compound; space group; lab value; functional; remark; result
RuPd₂PtGe₂; #115; -; PBEsol+DMFT; -; Sommerfeld coefficient γ 10.770 mJ/(mol K²)
Lu2FeAl4Ge2; I4/mmm; -; r2SCAN meta-GGA; -; "hull distance 0.0 meV/atom; cohesive energy Ec 4.48 eV per atom; N(EF) 0.37 per eV per atom; unrenormalised electronic heat capacity coefficient 7.92 mJ/(mol K²); theoretical density 6.84 g/cm³"
amorphous Fe78Co12B10; -; -; r2SCAN meta-GGA; a learned potential made the glass; "vibrational entropy at 300 K 3.30 k_B per atom; zero-point energy (ZPE) 42.4 meV/atom"
Ti₂Cr₂C₃N; #166; -; PBEsol+DMFT; -; Sommerfeld coefficient γ 13.072 mJ/(mol K²)
Sr4Au5Ge3; Cm; -; r2SCAN meta-GGA; -; "hull distance 5 meV/atom; cohesive energy Ec 3.75 eV per atom; N(EF) 0.27 per eV per atom; unrenormalised electronic heat capacity coefficient 7.7 mJ/(mol K²); theoretical density 9.01 g/cm³; heat of formation with spin-orbit effects included -0.763 eV per atom"
chalcopyrite copper aluminum telluride (CuAlTe2); -; linear thermal expansion coefficient = 9.13 10⁻⁶/K (chalcopyrite, powder, 298 K, average over directions, (2a+c)/3, X-ray diffraction); PET-OMAD-S (machine-learned potential); -; "directionally averaged linear coefficient of thermal expansion (CTE) at 300 K 6.880 ppm/K; average Grüneisen parameter at 300 K 0.804; Cp at 300 K 94.32 J/(mol K); entropy (298.15 K) 153.92 J/(mol K)"
Bi₂FeO₆; #136; -; r²SCAN+U; -; "hull distance 65 meV/atom; N(EF) 0.20 per eV per atom; unrenormalised electronic heat capacity coefficient 4.23 mJ/(mol K²); theoretical density 8.03 g/cm³; heat of formation with spin-orbit effects included -1.099 eV per atom"
Pr6Mg23C; Fm-3m; -; r2SCAN meta-GGA; -; "hull distance 0.0 meV/atom; N(EF) 0.65 per eV per atom; unrenormalised electronic heat capacity coefficient 45.9 mJ/(mol K²); theoretical density 3.13 g/cm³"